formula	functional	remark	result	expt.
ZrSiO4(100) (zircon type)–Ni(111) interface	r²SCAN+rVV10 with HSE06 band edges	-	Schottky barrier to the conduction band 2.19 eV	-
film of CoPt(001) (P4/mmm) on NaRhO2(10-14) (R-3m)	r²SCAN+rVV10 with HSE06 band edges	this method failed a lab check: a barrier's change between two metals on one substrate	Schottky barrier to the conduction band 2.00 eV; Schottky barrier to the valence band 1.25 eV	-
PtSi on GaN(10-10)	r²SCAN with HSE06 band edges	this method failed its lab check	Schottky barrier to the conduction band 0.86 eV; Schottky barrier to the valence band 2.29 eV	PtSi on GaN: Schottky barrier for electrons = 0.8 eV (approximate value)
CoAl on a GaAs(110) substrate	r²SCAN with HSE06 band edges	this method failed a lab check: a barrier's change between two contacts on one III–V crystal; this method failed a lab check: a barrier's change between two nitrides or other such compounds on Si or Ge	Schottky barrier to the conduction band 0.491 eV; Schottky barrier to the valence band 0.735 eV	CoAl on GaAs: Schottky barrier for electrons = 0.76 eV (n-type)
Er3Si5 on a CdSe(0001) substrate	r²SCAN with HSE06 band edges	this method failed a lab check: a barrier's change between two contacts on one III–V crystal; this method failed a lab check: a barrier's change between two nitrides or other such compounds on Si or Ge; 4f levels left out	Schottky barrier to the conduction band 0.21 eV; Schottky barrier to the valence band 1.21 eV	-
ScIn3 on Ge(111)	r²SCAN with HSE06 band edges	this method failed its lab check	Schottky barrier to the conduction band 0.60 eV; Schottky barrier to the valence band 0.05 eV	-
ThO2(111) (fluorite type)–Pt(111) interface	r²SCAN+rVV10 with HSE06 band edges	-	Schottky barrier to the conduction band 3.28 eV	-
RuO2(110)–ML GeS interface	r²SCAN+rVV10 with HSE06 band edges	the sheet didn't stay whole; this method failed a lab check: a barrier's change between two contacts, against spectra	Schottky barrier to the conduction band 1.541 eV; Schottky barrier to the valence band 0.858 eV	-
film of AlTi4N3(0001) (P63/mmc) on InAs(110) (F-43m), coincidence cell 3	r²SCAN+rVV10 with HSE06 band edges	this method failed a lab check: a barrier's change between two metals on one substrate	Schottky barrier to the conduction band -0.603 eV; Schottky barrier to the valence band 0.894 eV	-
film of V3Sb(111) (Pm-3n) on RbTmS2(0001) (R-3m)	r²SCAN+rVV10 with HSE06 band edges	this method failed a lab check: a barrier's change between two metals on one substrate; 4f levels left out	Schottky barrier to the conduction band 2.87 eV; Schottky barrier to the valence band 0.31 eV	-
ZrIr3 on GaSb(110)	r²SCAN with HSE06 band edges	this method failed its lab check	Schottky barrier to the conduction band 0.50 eV; Schottky barrier to the valence band 0.04 eV	-
film of YSi2(103) (I41/amd) on AlGaN2(100) (Pmc21) [wurtzite (11-20)]	r²SCAN+rVV10 with HSE06 band edges	this method failed a lab check: a barrier's change between two metals on one substrate	Schottky barrier to the conduction band 1.54 eV; Schottky barrier to the valence band 2.85 eV	-